Computed values

With r²SCAN with spin–orbit coupling, we obtain for Sr2Cu2S3 (C2/m) (remark: The undoped crystal's own electrons and holes change the coefficient by 10 μV/K or more up to 10¹⁸ per cm³ at 900 K, and the second set's often at heavier doping and lower temperature too. Those values hang on the gap, and on giving electrons and holes the same relaxation time. r2SCAN usually makes a gap too narrow. HSE06 gives these bands a gap of 1.84 eV) an intrinsic conductivity per unit relaxation time (σ/τ) at T = 600 K of 0.00046 ×10¹⁸ per Ω m s and an intrinsic conductivity per unit relaxation time (σ/τ) at T = 900 K of 0.024 ×10¹⁸ per Ω m s.
With r2SCAN meta-GGA, we obtain for TiV2O4 (Fd-3m, no. 227) an enthalpy of formation of -2.77 eV atom⁻¹.
Calculations on CeCuCd (P-62m, no. 189) with rMS-RPBEl (remark: doubtful) yield a net magnetization of 0.26 Bohr magnetons per atom.
Calculations on Ca2Pt3AlGe4 (P-4m2) with r2SCAN meta-GGA yield a principal EFG component Vzz at the Ca site of 1.41 ×10²¹ V/m², an asymmetry parameter η of the Ca EFG tensor of 0.10, an unsigned quadrupole coupling constant (QCC) of Ca of 1.40 MHz, a highest Ca NQR frequency of 0.299 MHz, a principal EFG component Vzz at the Al site of -1.37 ×10²¹ V/m² and an asymmetry parameter η of the Al EFG tensor of 0.00.